DFT results

formula; symmetry; method; magnetic moment per atom [μB/atom]
Bi2Te4O11; C2/c, no. 15; HSE06; 0.00
MoCrLaO6; P-31c, no. 163; r2SCAN+U; 0.33